First-principles data

Pt5Si3 (space group Pbam)
functional: DFT (PBEsol)
cell volume: 238.0 Å³
number of formula units Z: 2